DFT results

optB86b-vdW run on LaInS2 (lanthanum indium sulfide) [R-3m] finished: cell volume (hexagonal axes) = 340.7 Å³, number of atoms in the cell = 12, volume per atom = 28.39 Å³
r2SCAN+D3(BJ)-ATM run on BaNb2O6 (barium niobium oxide) [Pbam] finished: cell volume (Z = 2) = 248.2 Å³, volume per atom = 13.79 Å³
r2SCAN+U run on Sr3CoO5 (strontium cobalt oxide) [P63mc] finished: cell volume = 300.2 Å³, number of formula units Z = 2
PBEsol run on Bi3SbSi2O10 [P1] finished: cell volume (Z = 1) = 219.9 Å³
r²SCAN run on NiCr2O4 (nickel chromium oxide) [Fd-3m] finished: cell volume V (56 atoms) = 573.4 Å³
r²SCAN run on LaScNi2Si4 [Amm2] finished: unit-cell volume (Z = 2) = 262.4 Å³
r2SCAN+rVV10 run on Ca2SbTeI5 [C2/m] finished: cell volume V (Z = 4) = 1411 Å³, volume per atom = 39.19 Å³
SevenNet-l3i5 (machine-learned potential) run on Mn2Ni4HgGe (manganese nickel mercury germanide) [R-3m] finished: unit cell volume (hexagonal axes) = 311.0 Å³, number of formula units Z = 3